Calculated properties

amorphous In₀.₀₈Se₀.₅₆S₀.₃₆ by r2SCAN+rVV10 (remark: a learned potential made the glass; this method failed its lab check; its conductivities tend to be low) => Allen-Feldman thermal conductivity at 600 K 0.131 W m-1 K-1
amorphous Zn₀.₆₄Sn₀.₂₉Ga₀.₀₇O₁.₃₂₅ by r2SCAN+rVV10 (remark: a learned potential made the glass; this method failed its lab check; its conductivities tend to be low) => Allen-Feldman thermal conductivity at 600 K 0.905 W m-1 K-1
amorphous C-H (19 at.% H, balance C, 2.819 g/cm3) by r2SCAN+rVV10 (remark: a learned potential made the glass; the glass is under strong stress; this method failed its lab check; its conductivities tend to be low) => Allen-Feldman thermal conductivity at 100 K 0.437 W m-1 K-1, Allen-Feldman thermal conductivity at 150 K 0.840 W m-1 K-1, Allen-Feldman thermal conductivity at 200 K 1.25 W m-1 K-1, Allen-Feldman thermal conductivity at 250 K 1.63 W m-1 K-1, Allen-Feldman thermal conductivity at 400 K 2.48 W m-1 K-1, Allen-Feldman thermal conductivity at 500 K 2.82 W m-1 K-1
amorphous La72Al28 oxide by r2SCAN+rVV10 (remark: a learned potential made the glass; this method failed its lab check; its conductivities tend to be low) => Allen-Feldman thermal conductivity at 100 K 0.413 W m-1 K-1, Allen-Feldman thermal conductivity at 150 K 0.547 W m-1 K-1, Allen-Feldman thermal conductivity at 200 K 0.634 W m-1 K-1, Allen-Feldman thermal conductivity at 250 K 0.692 W m-1 K-1, Allen-Feldman thermal conductivity at 400 K 0.775 W m-1 K-1, Allen-Feldman thermal conductivity at 500 K 0.800 W m-1 K-1